GaAg2BS4 (space group I-4, #82), Ga-site Si, in the growth that favours it most
functional: r2SCAN with HSE06 band edges
E_f(q = +1, E_F = E_VBM): -0.32 eV
E_f(q = 0, E_F = E_VBM): 2.17 eV
E_f(q = -1, E_F = E_VBM): 3.76 eV

NbSrCsS4 (space group P2_1/m, #11)
functional: r2SCAN+rVV10
NN Nb–S separation: 2.26 Å
NN Sr–S separation: 3.03 Å
NN Cs–S separation: 3.50 Å